First-principles data

1. trigonal Sc3MgCu8 in P3m1: r2SCAN product of resistivity and electron mean free path along the least favourable axis 18.9 ×10⁻¹⁶ Ω m²
2. hexagonal Pd2SnSb in P-6m2: r2SCAN product of resistivity and electron mean free path along the least favourable axis 13.3 ×10⁻¹⁶ Ω m²
3. trigonal PtAu2 in P-3m1: r2SCAN product of resistivity and electron mean free path along the least favourable axis 11.5 ×10⁻¹⁶ Ω m²
4. orthorhombic Ru2ZrSi in Cmcm: r2SCAN product of resistivity and electron mean free path along the least favourable axis 18.7 ×10⁻¹⁶ Ω m²
5. ScMg2Au2Zn2 in R-3m: r2SCAN product of resistivity and electron mean free path along the least favourable axis 37.9 ×10⁻¹⁶ Ω m²
6. orthorhombic Y6Ru5Pd in Immm: r2SCAN product of resistivity and electron mean free path along the least favourable axis 13.8 ×10⁻¹⁶ Ω m²
7. Pa5Zr in C2/m: r2SCAN product of resistivity and electron mean free path along the least favourable axis 11.3 ×10⁻¹⁶ Ω m²
8. orthorhombic Sr3Zn9In2 in Immm: r2SCAN product of resistivity and electron mean free path along the least favourable axis 18.2 ×10⁻¹⁶ Ω m²
9. tetragonal Hf2MnGa in P4/mmm: r2SCAN product of resistivity and electron mean free path along the least favourable axis 38.0 ×10⁻¹⁶ Ω m²
10. orthorhombic FeNi4Pt3 in Immm: r2SCAN product of resistivity and electron mean free path along the least favourable axis 13.0 ×10⁻¹⁶ Ω m², transport spin polarization Pt 46 %
11. tetragonal YNiCuSn2 in I-4m2: r2SCAN product of resistivity and electron mean free path along the least favourable axis 16.8 ×10⁻¹⁶ Ω m²
12. orthorhombic AgSnTeSe4 in Imma: r2SCAN+rVV10 product of resistivity and electron mean free path along the least favourable axis 63.2 ×10⁻¹⁶ Ω m²